Computed values

crystal  symmetry  system  method  result
monoclinic ZrO2  P21/c  Sc on Zr's site next to Y on Zr's site  HSE  metastable transition level ε(−2/−1) measured from the VBM 0.78 eV; metastable transition level ε(−2/−1) measured down from the CBM 4.43 eV
rhombohedral C3H12AlN  R3m  -  PET-OMAD-S+D3(BJ) (machine-learned potential)  cell volume per atom 8.8 Å^3/atom
monoclinic Sr2YSnN3  P21/m  -  r²SCAN  density 5.29 g/cc; energy relative to the most stable decomposition products 86 meV per atom; cohesive energy 4.60 eV atom⁻¹
defect chalcopyrite HgAl2Se4  -  -  r²SCAN  m*_DOS (electrons) 0.21 mₑ; effective density of states for electrons at T = 300 K 2.4e+18 per cm³; E_CB2 − E_CB1 1.65 eV; effective hole mass 1.6 mₑ; DOS effective mass m*_DOS (holes) 6.0 mₑ; effective DOS N_v (T = 300 K) 3.7e+20 per cm³
orthorhombic La6ZnSi2  Immm  -  r²SCAN  intensity reflection coefficient at 450 nm 54 %; intensity reflection coefficient at 550 nm 60 %; intensity reflection coefficient at 633 nm 58 %; intensity reflection coefficient at 650 nm 58 %
orthorhombic Cu3Si  Pmmn  -  r²SCAN  C44 67.3 GPa; C55 59.7 GPa; C66 70.8 GPa
monoclinic LaMgAuTe3  P21/m  -  r2SCAN shifted to the HSE06 gap + SOC  refractive index nearly perpendicular to (100) at a wavelength of 589 nm 3.89; index of refraction for b-polarized light (589 nm) 4.02; RI at 589 nm (8° from the c axis) 4.23
tetragonal SrLaAgZn  P4mm  -  r²SCAN  d_NN(La–Zn) 3.19 Å; d_NN(La–Ag) 3.25 Å; d_NN(Sr–Zn) 3.43 Å
monoclinic Al3SiCN3  Pm  -  HSE06 (on a learned potential's structures, which DFT didn't relax again where its forces were small, with any size correction from that potential's own relaxations, and in HSE06's lattice)  HSE06 migration barrier of interstitial Cu along the lowest-energy path 0.969 eV
orthorhombic Ca2ZnSi3  Fmmm  -  r²SCAN  density of electronic states at ε_F 0.34 per eV per atom
monoclinic Bi2O3  P21/c  hole carriers  r2SCAN + SOC  maximum S²σ/τ at 300 K 7.6 ×10¹⁰ W/(m K² s); maximum S²σ/τ at 600 K 12 ×10¹⁰ W/(m K² s); maximum S²σ/τ at 900 K 12 ×10¹⁰ W/(m K² s)
FrICl6  R-3m  -  r2SCAN+rVV10 shifted to the HSE06 gap  long-wavelength refractive index 2.20; clamped-ion dielectric permittivity ε(∞) 4.85; real part of the complex refractive index at 589 nm 2.45; long-wavelength Δn 0.058; Δn(589 nm) 0.073; Abbe number (ν_d) 4.8
La2NiScS5  Cmc21  -  r²SCAN  partial DOS of La 5d states at E_F per eV and La atom 0.053; partial DOS of La 4f states at E_F per eV and La atom 0.013; partial DOS of Ni 3d states at E_F per eV and Ni atom 0.49; partial DOS of Sc 3d states at E_F per eV and Sc atom 0.12; partial DOS of S 3p states at E_F per eV and S atom 0.053
K2TeO3  P-3  (11-22) surface  r²SCAN  surface energy γ 0.30 J/m²
rhombohedral C12H24N3O12Tb  R3  -  r2SCAN+rVV10  C 2p electron count per atom (filled states) 2.4; centroid of the occupied C 2p PDOS (E_VBM = 0) -4.76 eV; O 2p electron count per atom (filled states) 4.8; centroid of the occupied O 2p PDOS (E_VBM = 0) -2.97 eV
monoclinic KLiPu2Cl8  P2/m  -  HSE  theoretical band-gap energy 3.65 eV